AM05 run on ZrTaV4 (F-43m) finished: unit cell volume (Z = 4) = 365.9 Å³
rigid-ion Morse (force field) run on calcium orthostannate (Cmce) finished: unit cell volume (Z = 4) = 381.2 Å³, volume per atom = 13.61 Å³
LDA run on GaNF (C2/m) finished: unit cell volume (Z = 4) = 183.7 Å³
PBEsol run on RbGaGeBr6 (P312) finished: unit cell volume (9 atoms) = 313.4 Å³, volume per atom = 34.82 Å³
r2SCAN run on Ni5Ga2Si (I4/mmm) finished: unit cell volume = 179.0 Å³, number of atoms in the cell = 16
GFN1-xTB (tight binding) run on Sn5Si7 (P3m1) finished: unit cell volume = 312.4 Å³, number of formula units Z = 1
BEEF-vdW run on NaBeP (P6_3/mmc) finished: unit cell volume = 103.4 Å³, number of formula units Z = 2
r2SCAN run on Mg2CdIn (P4/mmm) finished: unit cell volume = 87.48 Å³, number of atoms in the cell = 4
PET-MAD-S 1.6 (machine-learned potential) run on BaAg2SnS2Te2 (C2) finished: unit cell volume (Z = 2) = 480.0 Å³
HSE06 run on YSiNO2 (Imma) finished: unit cell volume (Z = 4) = 188.9 Å³
HSE06 run on Pd2PtSn4 (C2/m) finished: unit cell volume = 286.7 Å³, number of atoms in the cell = 14
r2SCAN run on Ca2YNbO6 (P21/c) finished: unit cell volume = 261.2 Å³, number of formula units Z = 2
HSE06 run on HgZn2SSe2 (P1) finished: unit cell volume = 143.3 Å³, number of formula units Z = 1, volume per atom = 23.89 Å³
rVV10 run on SnSb4Se7 (P-3m1) finished: unit cell volume (Z = 1) = 339.0 Å³, volume per atom = 28.25 Å³
LDA run on TaNbP2 (Imm2) finished: unit cell volume = 123.2 Å³, number of formula units Z = 2
r2SCAN+rVV10 run on Ca4SnTe5 (I4/mmm) finished: unit cell volume = 640.8 Å³, number of formula units Z = 2
r2SCAN+D3(BJ)-ATM run on RbIBrCl (R3m) finished: unit cell volume (hexagonal axes) = 420.1 Å³, number of formula units Z = 3, volume per atom = 35.01 Å³
AM05+U run on MgHgF3 (Pm-3m) finished: unit cell volume = 64.59 Å³, number of formula units Z = 1, volume per atom = 12.92 Å³
r2SCAN+U run on MnCrI5 (C2/m) finished: unit cell volume = 1034 Å³, number of formula units Z = 4
r2SCAN+rVV10 run on YAgMgCl6 (P312) finished: unit cell volume = 224.4 Å³, number of atoms in the cell = 9
PBEsol run on BaAlAsPO8 (P3m1) finished: unit cell volume (12 atoms) = 169.1 Å³
BLYP run on molybdenum triboride (R-3m) finished: unit cell volume (hexagonal axes, Z = 6) = 228.3 Å³
r2SCAN run on Be4Zn3CdSe8 (P1) finished: unit cell volume = 326.3 Å³, number of formula units Z = 1, volume per atom = 20.39 Å³
r2SCAN run on YNb4TcRu4 (P4/m) finished: unit cell volume (10 atoms) = 165.2 Å³